Computed values

We ran r²SCAN on orthorhombic V2IrPd3 in #25 and found that its volume is 14.2 Å³ per atom.

We ran r²SCAN on orthorhombic Na3Eu2(BO3)3 in #38 and found that its electrons per atom (filled shells, O 2p) is 4.9 and its band centre from the valence band top (filled shells, O 2p) is -2.63 eV.

We ran r²SCAN+U with independent particles and HSE06's gap on cubic ZrV2O7 in #205 (gap: HSE06, wavelength: 248, thickness: 500) and found that its spread of the onset of absorption between polarisations is 0.00 eV, its absorption coefficient at 248 nm is 65.11 per μm, its limiting solar efficiency of a film 500 nm thick is 0.0 %, its electronic permittivity by independent particles is 3.79 and its Abbe number is 17.3.

We ran r²SCAN on platinum replacing zinc in cubic ZnTe in #216 (1 out of 16) and found that its computed widest gap near the Fermi level is 1.172 eV and its computed gap between filled and empty levels is 0.000 eV. Measurements on undoped ZnTe (sphalerite, F-43m) find a band gap of 2.25 eV (at Γ).